{"formula": "GeO8Si2Sn", "sg": "I-4m2", "xc": "DFT (PBEsol)", "unit cell volume [Å³]": 240.3, "number of formula units Z": 2}
{"formula": "intermetallic AuInSn2", "sg": "P-3m1", "xc": "DFT (PBEsol)", "unit cell volume [Å³]": 102.2, "number of atoms in the cell": 4}
{"formula": "wurtzite zinc sulfide", "xc": "B3LYP", "unit cell volume (Z = 2) [Å³]": 83.12}
{"formula": "K3NaV2O7 (potassium sodium vanadium oxide)", "sg": "C2/m", "xc": "r2SCAN+rVV10", "unit-cell volume [Å³]": 406.6, "number of atoms in the cell": 26}
{"formula": "intermetallic Sc4Co2In5", "sg": "P2/m", "xc": "DFT (r2SCAN)", "unit cell volume (Z = 1) [Å³]": 224.6}
{"formula": "AsCd2MgP", "sg": "P3m1", "xc": "DFT (PBE)", "unit cell volume (Z = 1) [Å³]": 109.9}
{"formula": "ZnBeO2 (zinc beryllium oxide)", "sg": "Pmc21", "xc": "DFT (PBE)", "cell volume [Å³]": 74.96, "number of formula units Z": 2}
{"formula": "Ga5N4As", "sg": "Imm2", "xc": "DFT (PBEsol)", "cell volume V [Å³]": 262.1, "number of formula units Z": 2}